PBE run on BaAu2O4 (space group I4_1/a, #88) finished: unit cell volume (Z = 4) = 443.2 Å³
r2SCAN run on Hf4MnPd15 (space group P4/mmm) finished: unit cell volume = 312.4 Å³, number of formula units Z = 1, volume per atom = 15.62 Å³
PBEsol run on CuAu-type CuInS2 finished: unit cell volume (4 atoms) = 83.18 Å³
PBE run on pyrite-type RuSe2 finished: unit cell volume = 215.9 Å³, number of formula units Z = 4